Computed values

## SiO2(amorphous)/HfO2(largely crystalline) with a layer of 75% Sr–25% Mo mixed oxide
r²SCAN with HSE06's opening results
remark: a learned potential made the glass
theoretical energy gap of the slab: 3.585 eV